Calculated properties

Q: What does DFT (r2SCAN) give for C1 Si1 V2 [#194]?
A: The zz component of the V electric-field-gradient tensor in its principal axis system is 0.18 ×10²¹ V/m², the V-site field-gradient asymmetry parameter is 0.00, the magnitude of C_Q(V) is 0.223 MHz, the max. NQR freq. (V) is 0.048 MHz, the zz component of the Si electric-field-gradient tensor in its principal axis system is -6.71 ×10²¹ V/m² and the Si-site field-gradient asymmetry parameter is 0.00.